Computed values

Calculations on VCu (Pm-3m, #221) with r2SCAN meta-GGA yield a unit cell volume (Z = 1) of 25.26 Å³. Calculations on ordered PbZnS1.5Te0.5 (Amm2, #38) with PET-MAD-S 1.6 (machine-learned potential) yield a unit cell volume (16 atoms) of 443.6 Å³. Calculations on NbCrN (P4/nmm, #129) with MACE-MPA-0 (machine-learned potential) yield a unit cell volume (6 atoms) of 67.97 Å³ and a volume per atom of 11.33 Å³. Calculations on SrNbNO2 (P4/mmm, #123) with r2SCAN meta-GGA yield a unit cell volume (5 atoms) of 66.15 Å³. With r2SCAN meta-GGA, we obtain for Sc2Ti4Ge3N3 (C2/c, #15) a unit cell volume of 649.9 Å³, a number of formula units Z of 4 and a volume per atom of 13.54 Å³. Calculations on Mg2Cu3Ge (P6_3/mmc, #194) with SevenNet-0 (machine-learned potential) yield a unit cell volume of 179.4 Å³ and a number of atoms in the cell of 12. Calculations on LiSiB6 (Immm, #71) with DFT (PBE) yield a unit cell volume of 292.8 Å³, a number of formula units Z of 4 and a volume per atom of 9.150 Å³. Calculations on Pt6Zn2N (P4/mmm, #123) with r2SCAN meta-GGA yield a unit cell volume of 130.6 Å³ and a number of formula units Z of 1. Calculations on Y6C2NO3 (C2/m) with r²SCAN-L yield a unit cell volume (24 atoms) of 356.2 Å³ and a volume per atom of 14.84 Å³. With r²SCAN0, we obtain for GeSi8As7 (P2/m, #10) a unit cell volume of 770.6 Å³, a number of formula units Z of 2 and a volume per atom of 24.08 Å³. With MACE-MPA-0 (machine-learned potential), we obtain for ScInN2 (R-3m, #166) a unit cell volume (hexagonal axes) of 146.1 Å³ and a number of formula units Z of 3. Calculations on B2 NiMn (Pm-3m) with MEAM (force field) yield a unit cell volume (2 atoms) of 23.36 Å³ and a volume per atom of 11.68 Å³.